First-principles data

- C$_{12}$H$_{12}$Cl$_{2}$N$_{2}$O$_{3}$ (P$\bar{1}$, #2): r2SCAN+rVV10 electron mass (at 10° from [11−1]) 16 m_e
- ordered Ba$_{2}$NBr$_{0.5}$Cl$_{0.5}$ (R$\bar{3}$m, #166): r2SCAN+rVV10 electron mass (in the ab plane) 0.54 m_e, electron mass (along c) 0.65 m_e
- Ag(OH)F (P2$_{1}$2$_{1}$2$_{1}$, #19): DFT (r2SCAN) electron mass (along b) 0.40 m_e, electron mass (along a) 1.0 m_e, electron mass (along c) 2.6 m_e
- LaYBr$_{6}$ (C2/m, #12): r2SCAN+rVV10 electron mass (along b) 1.2 m_e, electron mass (at 5° from [101]) 1.7 m_e, electron mass (at 5° from [10−1]) 5.0 m_e
- KPbInCl$_{6}$ (P$\bar{3}$1c, #163): r2SCAN+rVV10 electron mass (in the ab plane) 3.2 m_e, electron mass (along c) 2.9 m_e
- Sc$_{2}$AlVO$_{6}$ (R3, #146): r2SCAN+U electron mass (in the ab plane) 27 m_e, electron mass (along c) 5.9 m_e
- Al$_{2}$TiCl$_{8}$ (C2/c, #15): r2SCAN+U+rVV10 electron mass (along b) 19 m_e, electron mass (along a) 45 m_e
- NaAcRuH6 (P3m1): DFT (r2SCAN) electron mass (in the ab plane) 0.67 m_e, electron mass (along c) 0.83 m_e
- BaMnGaF$_{7}$ (C2/c, #15): r2SCAN+U electron mass (along b) 0.53 m_e, electron mass (at 12° from the normal to the ab plane) 0.54 m_e, electron mass (at 12° from a) 0.57 m_e
- LiY(CO$_{3}$)$_{2}$ (C2/c, #15): DFT (r2SCAN) electron mass (at 8° from the normal to the ab plane) 1.3 m_e, electron mass (along b) 1.9 m_e, electron mass (at 8° from a) 5.6 m_e
- CsRuSe$_{2}$ (C2/c, #15): r2SCAN+rVV10 electron mass (along b) 2.6 m_e, electron mass (at 12° from a) 3.3 m_e, electron mass (at 12° from the normal to the ab plane) 4.2 m_e
- NbV$_{2}$O$_{6}$ (P1, #1): r2SCAN+U electron mass (at 6° from a) 2.6 m_e, electron mass (at 13° from b) 9.1 m_e, electron mass (at 7° from the normal to the ab plane) 16 m_e
- MgTi$_{2}$O$_{4}$ (P2$_{1}$, #4): r2SCAN+U electron mass (at 8° from [101]) 1.7 m_e, electron mass (at 22° from a) 5.6 m_e, electron mass (along b) 29 m_e
- Y$_{12}$SnSi$_{4}$S$_{28}$ (P1, #1): DFT (r2SCAN) electron mass (at 9° from a) 2.5 m_e, electron mass (at 2° from the normal to the ab plane) 2.7 m_e, electron mass (at 8° from b) 8.0 m_e
- KCuPuSe$_{3}$ (Cmcm, #63): r2SCAN+rVV10 electron mass (along a) 4.3 m_e, electron mass (along c) 12 m_e
- Na$_{2}$TlBO$_{3}$ (Pmmn, #59): DFT (r2SCAN) electron mass (along b) 0.31 m_e, electron mass (along a) 0.93 m_e, electron mass (along c) 4.8 m_e